Computed values

DFT (r2SCAN) gives SrAgNbO$_{4}$ (Cc, no. 9) a net magnetic moment of 0.00 μB/formula unit.
HSEsol predicts that SrZn$_{2}$O$_{3}$ (Cmc2$_{1}$, no. 36) has a net moment per formula unit of 0.00 μB.
DFT (r2SCAN) predicts that InRuO$_{4}$ (P2$_{1}$/c, no. 14) has a magnetic moment per formula unit of 0.00 μB.
r2SCAN+rVV10 gives LiAgCrO4 (R3) a total spin moment per formula unit of 0.00 μB.